Computed values

r²SCAN gives antiperovskite ZnMn3N (100) (remark: on the MnZn side of (100), N next to Mn, H to Mn and Zn) a barrier to splitting adsorbed NH3 in r2SCAN of 1.45 eV, a barrier to splitting gaseous NH3 in r2SCAN of 0.55 eV and a transition-state energy for splitting NH3 in r2SCAN of 0.553 eV.